Task: estimate the r2SCAN result for Ti2TaIr (space group Ama2, No. 40).
Answer: energy above the convex hull 0.0 meV/atom, cohesion energy 6.71 eV atom⁻¹, N(EF) 0.73 per eV per atom, γ_bare 6.84 mJ/(mol K²), mass per unit volume 12.15 g/cm³ and formation energy per atom including spin-orbit coupling -0.617 eV atom⁻¹

Q: What does PBEsol+DMFT give for W3Mo (space group P4/mmm, No. 123)?
A: The electronic specific heat coefficient is 5.280 mJ/(mol K²).

Task: estimate the r2SCAN+U+rVV10 result for titanium dibromide (TiBr2) (space group P-3m1, No. 164).
Answer: constant-volume heat capacity at 50 K 28.8 J/(mol K), constant-volume heat capacity at 100 K 53.1 J/(mol K), constant-volume heat capacity at 200 K 67.8 J/(mol K), constant-volume heat capacity at 298 K 71.4 J/(mol K), constant-volume heat capacity at 600 K 74.1 J/(mol K) and constant-volume heat capacity at 1000 K 74.4 J/(mol K)
Experiment gives TiBr2 (P-3m1) a heat capacity of 78.7 J/(mol K) (298 K).

Task: estimate the r2SCAN result for Mn2Fe5 (space group P-1).
Answer: energy above the convex hull 112 meV/atom, cohesion energy 4.14 eV atom⁻¹, N(EF) 0.72 per eV per atom, γ_bare 11.90 mJ/(mol K²) and mass per unit volume 7.46 g/cm³